We ran PET-MAD-S 1.6 (machine-learned potential) on AlB2-type TiB2 (P6/mmm) (+2.4% biaxial strain in the (10-10) plane) and found that its ΔE vs. the undeformed cell is 15.02 meV atom⁻¹ and its mean in-plane stress σ∥ (positive = tensile) is 11.42 GPa.
When LiBa2ReN4 (P2_1/m) is calculated with r2SCAN, the electron Fröhlich coupling constant is 2.32, the e⁻ polaron binding energy is 92 meV, the electron effective mass including polaronic renormalisation is 1.2 m₀, the Fröhlich α (holes) is 5.41, the polaron binding energy Ep (holes) is 228 meV and the average LO phonon energy is 39 meV.
We ran r²SCAN+SOC on mobile electrons in BaSrMgSi2O7 (P2_1) and found that its maximum power factor divided by relaxation time at 300 K is 2.8 ×10¹⁰ W/(m K² s), its maximum power factor divided by relaxation time at 600 K is 7.8 ×10¹⁰ W/(m K² s) and its maximum power factor divided by relaxation time at 900 K is 14 ×10¹⁰ W/(m K² s).
When Ba3Sb2P (P-62m) is calculated with r²SCAN and r²SCAN+rVV10, the electronic contribution to the dielectric constant is 8.29, the ionic part of the relative permittivity is 4.91, the refractive index is 2.88, the birefringence is 0.799, the normal-incidence reflectance below the band gap is 0.235 and the electronic polarisability is 39.8 Å³ per formula unit.